Simulation summary

Compound; Symmetry; Functional; Remark; Result
4H-aluminum nitride; P6₃mc; r²SCAN+rVV10; -; total spin moment 0.00 μB per formula unit
TcW₃Si₈; P4/mmm; r²SCAN; -; net magnetic moment per f.u. 0.00 μ_B
CoPtMo₂; P3m1; DFT-LDA; another spin order may be lower; magnetic moment 0.73 μB/formula unit
AlNi₂AsO₆; Cmcm; r²SCAN; -; magnetic moment 0.00 μB/formula unit
CaCuVF6; P-31c; r²SCAN; another spin order may be lower; net magnetic moment per f.u. 2.00 μ_B
Zr₃LaN₅; R3; r²SCAN; -; magnetic moment per formula unit 0.00 μB
Ni₁₉Li₂Si₆O₃₂; C2/m; r²SCAN; the magnetic order is undecided; total magnetic moment 6.00 μB/formula unit
MoGaMgO₄; Imma; r²SCAN+U; -; magnetic moment 0.00 μB per formula unit